First-principles data

Y4UPd15 [P4/mmm] | r2SCAN meta-GGA (remark: the magnetic order is undecided) | magnetic moment 2.0 μB/formula unit
CsNp$_2$Se$_6$ [C2/m] | r2SCAN+rVV10 | magnetic moment 7.00 μB/formula unit
SiHBr3·H2O [P1] | rVV10 | magnetic moment 0.00 μB/formula unit
VReS2Se2 [#187] | DFT-LDA | magnetic moment 0.00 μB/formula unit
tantalum trichloride [C2/m] | MS2 | magnetic moment 0.00 μB/formula unit
Ga$_2$Hf$_2$Mg [P4/mbm] | DFT (PBE) | magnetic moment 0.00 μB/formula unit
CsTaB2O6 [Cc] | r2SCAN+rVV10 | magnetic moment 0.00 μB/formula unit
CoMnNi$_5$Pt [Pmmm] | DFT (PBE) (remark: another spin order may be lower) | magnetic moment 7.79 μB/formula unit
CoRu$_3$Ta$_4$ [I4/mmm] | r2SCAN meta-GGA (remark: another spin order may be lower) | magnetic moment 1.30 μB/formula unit
SrAl2C2 [P-3m1] | HSE06 hybrid DFT | magnetic moment 0.00 μB/formula unit
Ba$_3$P$_{14}$ [C2/m] | r2SCAN+rVV10 | magnetic moment 0.00 μB/formula unit
CoMoSi$_4$ [Cmmm] | DFT (PBE) (remark: another spin order may be lower) | magnetic moment 0.95 μB/formula unit
AlC$_2$Cr$_2$Mo [P6$_3$/mmc] | AM05 (remark: another spin order may be lower) | magnetic moment 2.20 μB/formula unit
F$_5$Na$_2$Pd [C2/m] | r2SCAN meta-GGA | magnetic moment 0.00 μB/formula unit
Lu$_2$NiO$_6$V [P2$_1$/c] | r2SCAN meta-GGA (remark: another spin order may be lower) | magnetic moment 3.0 μB/formula unit
Ac$_2$BiTe [R$\bar{3}$m] | r2SCAN meta-GGA | magnetic moment 0.00 μB/formula unit